Calculated properties

compound	symmetry	system	theory	thermopower S with 1e+18 carriers/cm³ at room temperature [μV K⁻¹]	thermopower S with 1e+19 carriers/cm³ at room temperature [μV K⁻¹]	thermopower S with 1e+20 carriers/cm³ at room temperature [μV K⁻¹]	thermopower S with 1e+21 carriers/cm³ at room temperature [μV K⁻¹]
Al1 H1 O4 Sr3	I4/mcm, #140	electrons as charge carriers	r2SCAN + spin-orbit coupling	-617	-421	-239	-105
Ag2CO3	P21/m	electrons	HSE06 + spin-orbit coupling	-473	-278	-108	-27
Cu1 In1 S5 Zn3	P1, #1	holes in the valence band	HSE06 + spin-orbit coupling	541	347	178	70
Al1 Ba1 Bi1 S4	P2_1/m, #11	holes in the valence band	HSE06 + spin-orbit coupling	653	456	265	96